DFT results

When orthorhombic calcium lead titanium oxide (CaPbTi$_2$O$_6$) (Amm2, No. 38) is calculated with WC (remark: doubtful: it relaxed to a cell whose proportions differ from the given one's by over 8%), the cell volume V (20 atoms) is 242.2 Å³ and the volume per atom is 12.11 Å³.
When orthorhombic ordered In$_{0.75}$Ga$_{0.25}$As (Amm2, No. 38) is calculated with DFT (r2SCAN), the cell volume V is 455.9 Å³ and the number of atoms in the cell is 16.